When IrCu₃ in P4/nmm, tetragonal is calculated with r2SCAN, the Drude plasma energy ħΩ_p is 5.66 eV, the √⟨v_F²⟩ is 6.18 ×10⁵ m/s, the λ × ρ0 is 11.0 ×10⁻¹⁶ Ω m², the minimum unscreened plasma frequency is 4.74 eV, the largest intraband plasma frequency is 6.07 eV and the ρλ product along the best axis is 9.64 ×10⁻¹⁶ Ω m².

We ran r2SCAN on Zr₃Ni₂IrAl₃ in P-62m, hexagonal and found that its Drude plasma energy ħΩ_p is 3.38 eV, its √⟨v_F²⟩ is 3.35 ×10⁵ m/s, its λ × ρ0 is 15.0 ×10⁻¹⁶ Ω m², its minimum unscreened plasma frequency is 2.15 eV, its largest intraband plasma frequency is 5.00 eV and its ρλ product along the best axis is 7.10 ×10⁻¹⁶ Ω m².

We ran r2SCAN on La₁₀Sn₄N₃ in I4/mmm, tetragonal and found that its Drude plasma energy ħΩ_p is 2.76 eV, its √⟨v_F²⟩ is 3.55 ×10⁵ m/s, its λ × ρ0 is 24.2 ×10⁻¹⁶ Ω m², its minimum unscreened plasma frequency is 1.60 eV, its largest intraband plasma frequency is 3.18 eV and its ρλ product along the best axis is 18.8 ×10⁻¹⁶ Ω m².

When LaCu₂Au₄ in I4/mmm, tetragonal is calculated with r2SCAN, the Drude plasma energy ħΩ_p is 4.49 eV, the √⟨v_F²⟩ is 5.06 ×10⁵ m/s, the λ × ρ0 is 13.8 ×10⁻¹⁶ Ω m², the minimum unscreened plasma frequency is 4.37 eV, the largest intraband plasma frequency is 4.55 eV and the ρλ product along the best axis is 12.6 ×10⁻¹⁶ Ω m².

When Cr2MnC2 in Cmcm is calculated with r2SCAN, the Drude plasma energy ħΩ_p is 2.74 eV, the √⟨v_F²⟩ is 2.11 ×10⁵ m/s, the λ × ρ0 is 15.4 ×10⁻¹⁶ Ω m², the minimum unscreened plasma frequency is 1.91 eV, the largest intraband plasma frequency is 3.09 eV and the ρλ product along the best axis is 11.9 ×10⁻¹⁶ Ω m².

We ran r2SCAN on Ti5MoZn4 in P4/mmm and found that its Drude plasma energy ħΩ_p is 2.56 eV, its √⟨v_F²⟩ is 2.71 ×10⁵ m/s, its λ × ρ0 is 21.7 ×10⁻¹⁶ Ω m², its minimum unscreened plasma frequency is 1.57 eV, its largest intraband plasma frequency is 2.93 eV and its ρλ product along the best axis is 16.8 ×10⁻¹⁶ Ω m².

We ran r2SCAN on MgAuGa in F-43m, cubic and found that its Drude plasma energy ħΩ_p is 7.73 eV, its √⟨v_F²⟩ is 11.0 ×10⁵ m/s and its λ × ρ0 is 9.32 ×10⁻¹⁶ Ω m².

We ran r2SCAN on ordered Cu₂Te₀.₅Se₂.₅ in Pmmn, orthorhombic and found that its Drude plasma energy ħΩ_p is 2.91 eV, its √⟨v_F²⟩ is 3.28 ×10⁵ m/s, its λ × ρ0 is 20.0 ×10⁻¹⁶ Ω m², its minimum unscreened plasma frequency is 2.89 eV, its largest intraband plasma frequency is 2.93 eV and its ρλ product along the best axis is 19.3 ×10⁻¹⁶ Ω m².

We ran r2SCAN on ZrPtAl₂ in Pnma, orthorhombic and found that its Drude plasma energy ħΩ_p is 1.63 eV, its √⟨v_F²⟩ is 3.54 ×10⁵ m/s, its λ × ρ0 is 69.5 ×10⁻¹⁶ Ω m², its minimum unscreened plasma frequency is 1.23 eV, its largest intraband plasma frequency is 1.87 eV and its ρλ product along the best axis is 52.0 ×10⁻¹⁶ Ω m².

When Ni₅Pd₃ in P4/mmm, tetragonal is calculated with r2SCAN, the Drude plasma energy ħΩ_p is 5.97 eV, the √⟨v_F²⟩ is 3.96 ×10⁵ m/s, the λ × ρ0 is 7.20 ×10⁻¹⁶ Ω m², the minimum unscreened plasma frequency is 4.97 eV, the largest intraband plasma frequency is 6.42 eV and the ρλ product along the best axis is 5.89 ×10⁻¹⁶ Ω m².

When Pt₂InSn in P-6m2, hexagonal is calculated with r2SCAN, the Drude plasma energy ħΩ_p is 7.34 eV, the √⟨v_F²⟩ is 11.1 ×10⁵ m/s, the λ × ρ0 is 10.3 ×10⁻¹⁶ Ω m², the minimum unscreened plasma frequency is 5.37 eV, the largest intraband plasma frequency is 8.15 eV and the ρλ product along the best axis is 8.50 ×10⁻¹⁶ Ω m².

We ran r2SCAN on CeAl₂Ge₂ in P-3m1, trigonal and found that its Drude plasma energy ħΩ_p is 3.84 eV, its √⟨v_F²⟩ is 5.37 ×10⁵ m/s, its λ × ρ0 is 18.8 ×10⁻¹⁶ Ω m², its minimum unscreened plasma frequency is 1.76 eV, its largest intraband plasma frequency is 4.53 eV and its ρλ product along the best axis is 13.8 ×10⁻¹⁶ Ω m².

When SmAuAs₂ in Pnma, orthorhombic is calculated with r2SCAN, the Drude plasma energy ħΩ_p is 2.36 eV, the √⟨v_F²⟩ is 6.47 ×10⁵ m/s, the λ × ρ0 is 60.7 ×10⁻¹⁶ Ω m², the minimum unscreened plasma frequency is 1.09 eV, the largest intraband plasma frequency is 3.30 eV and the ρλ product along the best axis is 33.2 ×10⁻¹⁶ Ω m².

When Ag₅BiS₆ in C2/m, monoclinic is calculated with r2SCAN, the Drude plasma energy ħΩ_p is 3.09 eV, the √⟨v_F²⟩ is 4.20 ×10⁵ m/s, the λ × ρ0 is 23.1 ×10⁻¹⁶ Ω m², the minimum unscreened plasma frequency is 1.45 eV, the largest intraband plasma frequency is 3.72 eV and the ρλ product along the best axis is 16.7 ×10⁻¹⁶ Ω m².

We ran r2SCAN on Sc₂In₃ in P4/m, tetragonal and found that its Drude plasma energy ħΩ_p is 3.22 eV, its √⟨v_F²⟩ is 3.69 ×10⁵ m/s, its λ × ρ0 is 19.7 ×10⁻¹⁶ Ω m², its minimum unscreened plasma frequency is 3.10 eV, its largest intraband plasma frequency is 3.44 eV and its ρλ product along the best axis is 15.9 ×10⁻¹⁶ Ω m².

When Sc₂AgZn₁₆ in R3m, rhombohedral is calculated with r2SCAN, the Drude plasma energy ħΩ_p is 3.74 eV, the √⟨v_F²⟩ is 5.18 ×10⁵ m/s, the λ × ρ0 is 20.0 ×10⁻¹⁶ Ω m², the minimum unscreened plasma frequency is 3.71 eV, the largest intraband plasma frequency is 3.75 eV and the ρλ product along the best axis is 19.3 ×10⁻¹⁶ Ω m².

When Cu₃Zn₂ in Fdd2, orthorhombic is calculated with r2SCAN, the Drude plasma energy ħΩ_p is 7.08 eV, the √⟨v_F²⟩ is 10.2 ×10⁵ m/s, the λ × ρ0 is 10.5 ×10⁻¹⁶ Ω m², the minimum unscreened plasma frequency is 6.54 eV, the largest intraband plasma frequency is 7.37 eV and the ρλ product along the best axis is 9.82 ×10⁻¹⁶ Ω m².

When Y₂Ni₄ZnAs₃ in P-4m2, tetragonal is calculated with r2SCAN, the Drude plasma energy ħΩ_p is 4.15 eV, the √⟨v_F²⟩ is 4.89 ×10⁵ m/s, the λ × ρ0 is 14.3 ×10⁻¹⁶ Ω m², the minimum unscreened plasma frequency is 3.68 eV, the largest intraband plasma frequency is 4.37 eV and the ρλ product along the best axis is 12.5 ×10⁻¹⁶ Ω m².

We ran r2SCAN on Y₂Ni₃P in Fmmm, orthorhombic and found that its Drude plasma energy ħΩ_p is 2.30 eV, its √⟨v_F²⟩ is 2.83 ×10⁵ m/s, its λ × ρ0 is 28.2 ×10⁻¹⁶ Ω m², its minimum unscreened plasma frequency is 2.06 eV, its largest intraband plasma frequency is 2.47 eV and its ρλ product along the best axis is 25.4 ×10⁻¹⁶ Ω m².

When Ta10Ga6N in P-31m is calculated with r2SCAN, the Drude plasma energy ħΩ_p is 2.89 eV, the √⟨v_F²⟩ is 4.03 ×10⁵ m/s, the λ × ρ0 is 26.0 ×10⁻¹⁶ Ω m², the minimum unscreened plasma frequency is 1.91 eV, the largest intraband plasma frequency is 4.22 eV and the ρλ product along the best axis is 13.0 ×10⁻¹⁶ Ω m².

When Y₂MgSn₂ in P4/mbm, tetragonal is calculated with r2SCAN, the Drude plasma energy ħΩ_p is 2.71 eV, the √⟨v_F²⟩ is 4.97 ×10⁵ m/s, the λ × ρ0 is 34.7 ×10⁻¹⁶ Ω m², the minimum unscreened plasma frequency is 2.50 eV, the largest intraband plasma frequency is 3.08 eV and the ρλ product along the best axis is 26.3 ×10⁻¹⁶ Ω m².

When La₂RuPt₃Ge₄ in P-4m2, tetragonal is calculated with r2SCAN, the Drude plasma energy ħΩ_p is 3.77 eV, the √⟨v_F²⟩ is 5.43 ×10⁵ m/s, the λ × ρ0 is 19.2 ×10⁻¹⁶ Ω m², the minimum unscreened plasma frequency is 1.44 eV, the largest intraband plasma frequency is 4.50 eV and the ρλ product along the best axis is 13.4 ×10⁻¹⁶ Ω m².

We ran r2SCAN on Fe₆NiP₄ in P-6m2, hexagonal and found that its Drude plasma energy ħΩ_p is 1.87 eV, its √⟨v_F²⟩ is 1.75 ×10⁵ m/s, its λ × ρ0 is 28.6 ×10⁻¹⁶ Ω m², its minimum unscreened plasma frequency is 1.57 eV, its largest intraband plasma frequency is 2.35 eV and its ρλ product along the best axis is 16.3 ×10⁻¹⁶ Ω m².

We ran r2SCAN on YCuZn₃ in Cmcm, orthorhombic and found that its Drude plasma energy ħΩ_p is 6.13 eV, its √⟨v_F²⟩ is 6.90 ×10⁵ m/s, its λ × ρ0 is 9.64 ×10⁻¹⁶ Ω m², its minimum unscreened plasma frequency is 5.56 eV, its largest intraband plasma frequency is 6.48 eV and its ρλ product along the best axis is 8.64 ×10⁻¹⁶ Ω m².